- Mo2ZrCN2 (space group I4/mmm, tetragonal): HSE06 unit cell volume (12 atoms) 128.9 Å³
- FeTiSiO5 (space group Cc, monoclinic): r²SCAN+U unit cell volume 366.4 Å³, number of formula units Z 4